DFT results

| Crystal | Symmetry | Theory | Result |
|---|---|---|---|
| MnP₂Sc₆ | P-62m | r²SCAN | energy above hull (E_hull) 22 meV atom⁻¹; crystal binding energy relative to isolated atoms 4.59 eV/atom; electronic density of states at the Fermi level N(EF) 0.45 per eV per atom; unrenormalised electronic heat capacity coefficient 9.54 mJ/(mol K²); density ρ 3.65 g/cc |
| Ba₂GePd | Amm2 | r²SCAN | energy above hull (E_hull) 43 meV atom⁻¹; crystal binding energy relative to isolated atoms 3.67 eV/atom; electronic density of states at the Fermi level N(EF) 0.40 per eV per atom; unrenormalised electronic heat capacity coefficient 3.76 mJ/(mol K²); density ρ 5.80 g/cc |
| CaRh₃Sb₂ | C2/m | r²SCAN | energy above hull (E_hull) 26 meV atom⁻¹; crystal binding energy relative to isolated atoms 4.60 eV/atom; electronic density of states at the Fermi level N(EF) 0.45 per eV per atom; unrenormalised electronic heat capacity coefficient 6.42 mJ/(mol K²); density ρ 8.44 g/cc; formation energy with SOC -0.674 eV/atom |
| CSbV₂ | R-3m | r²SCAN | energy above hull (E_hull) 96 meV atom⁻¹; crystal binding energy relative to isolated atoms 5.26 eV/atom; electronic density of states at the Fermi level N(EF) 0.37 per eV per atom; unrenormalised electronic heat capacity coefficient 3.48 mJ/(mol K²); density ρ 7.10 g/cc; formation energy with SOC -0.380 eV/atom |